1. monoclinic HfO2 (P21/c), C on O's site next to interstitial H: HSE metastable transition level above valence band (+4/+3) 1.51 eV, metastable transition level below conduction band (+4/+3) 4.18 eV, metastable transition level above valence band (+3/+2) 2.64 eV, metastable transition level below conduction band (+3/+2) 3.04 eV, metastable transition level above valence band (+2/+1) 2.44 eV, metastable transition level below conduction band (+2/+1) 3.25 eV